Simulation summary

At the r2SCAN+rVV10 level, matlockite-type BaHCl shows a magnetic moment per atom of 0.00 μB/atom.
At the HSE12s level, Co6ZnGaPb4 (P6/mmm) (remark: doubtful: the cell isn't fully relaxed) shows a magnetic moment per atom of 0.97 μB/atom.
At the r2SCAN+rVV10 level, NaLa6OsI12 (R-3) shows a magnetic moment per atom of 0.00 μB/atom.
At the r2SCAN level, Pd₂SiSb (P2₁/m, #11) shows a magnetic moment per atom of 0.00 μB/atom.
According to r2SCAN+D4, Ta₃S₂ (I4/mmm, #139) has a magnetic moment per atom of 0.00 μB/atom.
According to optB86b-vdW+SOC, Au2Co2TeO6 (C2/m) (+1.5% biaxial strain in the (010) plane) has a magnetic moment per atom of 0.54 μB/atom.
At the r2SCAN+rVV10 level, Zn(O₂)Cl₂ (P1̄, #2) shows a magnetic moment per atom of 0.00 μB/atom.
According to r2SCAN, FeCoPd₄Ni₅ (Cm, #8) has a magnetic moment per atom of 0.92 μB/atom.
According to r2SCAN+rVV10, half-Heusler HfIrSb (F-43m) has a magnetic moment per atom of 0.00 μB/atom.
At the r2SCAN level, VPd5Zn4 (P4/mmm) shows a magnetic moment per atom of 0.00 μB/atom.
At the r2SCAN level, ScMn₂Ga₅ (P4/mmm, #123) (remark: the magnetic order is undecided) shows a magnetic moment per atom of 0.00 μB/atom.
According to r2SCAN+U+rVV10, TlCoCrCl₆ (C2, #5) has a magnetic moment per atom of 0.00 μB/atom.
At the r2SCAN level, Ba₅Ag₂Ga (I4/mcm, #140) shows a magnetic moment per atom of 0.05 μB/atom.
At the r2SCAN level, CrPd₆Au (P4/mmm, #123) shows a magnetic moment per atom of 0.00 μB/atom.
At the r2SCAN+rVV10 level, Tl₃InPu₂Te₆ (C2/m, #12) shows a magnetic moment per atom of 0.00 μB/atom.
According to r2SCAN, Zr₄CuAl₇ (R3̄m, #166) has a magnetic moment per atom of 0.00 μB/atom.